| Formula | Space group | Case | Theory | Result |
|---|---|---|---|---|
| Li4SeO5 | No. 15 | - | r²SCAN | hole effective mass at 12° from [10−1] 1.4 mₑ; hole eff. mass (b direction) 4.6 mₑ; hole effective mass at 19° from [101] 6.2 mₑ |
| PtAu2F6 | No. 14 | hole transport | HSE06 + SOC | Seebeck coefficient at 300 K and a carrier concentration of 1e+18 cm⁻³ 674 uV/K; Seebeck coefficient at 300 K and a carrier concentration of 1e+19 cm⁻³ 477 uV/K; Seebeck coefficient at 300 K and a carrier concentration of 1e+20 cm⁻³ 285 uV/K; Seebeck coefficient at 300 K and a carrier concentration of 1e+21 cm⁻³ 123 uV/K |
| UPt4B | No. 191 | +0.5% (11-20) biaxial strain | LDA | net magnetization 0.34 μ_B/atom |
| FeMo6Se8 | No. 1 | - | r²SCAN | valence-band separation Ev1 − Ev2 within the VBM spin channel 0.07 eV |